[HSE06] hexagonal Zr₃Zn (P6̄m2, no. 187): lowest optical phonon frequency at Γ (imaginary shown as negative) = 51.01 cm^-1
[PBEsol] rhombohedral ZnAuNiY (R3m, no. 160), +0.75% (0001) biaxial strain: lowest optical phonon frequency at Γ (imaginary shown as negative) = 88.63 cm^-1
[r2SCAN] SrCaPt3Zn (R3m), at 10 GPa: lowest optical phonon frequency at Γ (imaginary shown as negative) = 79.35 cm^-1
[HSE06+D3(BJ)] trigonal Mo₃TiS₆Te₂ (P3m1, no. 156): lowest optical phonon frequency at Γ (imaginary shown as negative) = 23.16 cm^-1